Simulation summary

At the r²SCAN level, SrLaAgGe in F4̄3m, #216 shows a bulk modulus of 50 GPa.
At the r²SCAN level, Ag2TeO4 in C2/m shows a bulk modulus of 108 GPa.
At the r2SCAN+rVV10 level, Cd₂ZnS₃ in Imm2, #44 shows a lattice thermal conductivity in its best direction at 300 K by the Boltzmann equation in r2SCAN of 10.31 W/(m K).
At the r2SCAN+U level, cobalt(II) sulfate (CoSO₄) in P3₁21, #152 shows a field gradient Vzz (Co) of 3.51 ×10²¹ V/m², a field gradient's asymmetry (Co) of 0.83, a quadrupole coupling size (Co) of 35.6 MHz, a highest NQR line (Co) of 7.06 MHz, a field gradient Vzz (S) of 0.27 ×10²¹ V/m² and a field gradient's asymmetry (S) of 0.62.